Task: estimate the r2SCAN result for AlGaNi4Mn2 (P4/mmm, tetragonal).
Answer: quadrupole coupling size (Ga) 3.54 MHz, highest NQR line (Ga) 1.77 MHz, field gradient Vzz (Al) 0.19 ×10²¹ V/m², field gradient's asymmetry (Al) 0.00, quadrupole coupling size (Al) 0.690 MHz and highest NQR line (Al) 0.207 MHz

Task: estimate the r2SCAN+rVV10 result for Fm-3m Ir(111) on P6222 NbSi2(0001).
Answer: work of separation 5.89 J/m², shortest distance across 2.37 Å and contact potential 1.49 eV

Task: estimate the r2SCAN+rVV10 and r2SCAN result for BiAgY4S8 (R3m, rhombohedral).
Answer: strongest Raman line 311 cm-1, strongest Raman line percent of area 19, strongest Raman line efficiency 820 ×10⁻⁹ per cm per sr, total Raman efficiency 4400 ×10⁻⁹ per cm per sr and mean electronic permittivity 5.98

Task: estimate the HSE06 result for N vacancy in amorphous Si2N2O (mean over sites) (remark: this method missed its lab check in oxides; a learned potential made the glass).
Answer: vertical level above valence band (charge +1 to 0) 4.19 eV, vertical level above valence band (charge 0 to +1) 1.04 eV and vertical level below conduction band (charge 0 to +1) 3.68 eV

Task: estimate the r2SCAN+rVV10 result for Zn2SrBa2P4 (C2/m, monoclinic).
Answer: elastic constant (C44) 38.5 GPa, elastic constant (C55) 38.9 GPa, elastic constant (C66) 33.2 GPa, elastic constant (C15) 2.2 GPa, elastic constant (C25) -0.3 GPa and elastic constant (C35) 8.4 GPa

Q: What does PBEsol give for the (110) surface of Co3Pt2Al (P4/mmm) (7.6 Å film)?
A: The magnetic moment is 0.8 μB/atom.

Task: estimate the r2SCAN+rVV10 result for AlGaBaTe4(100) surface (P4/nbm, tetragonal) (terminated by 2 Te over BaGaAl, from the bulk band edges).
Answer: surface ionization energy 5.6 eV

Q: What does r2SCAN give for Li3Ga2 (R-3m)?
A: The mean Bader basin volume (Li) is 3.7 Å³ and the mean Bader basin volume (Ga) is 31.6 Å³.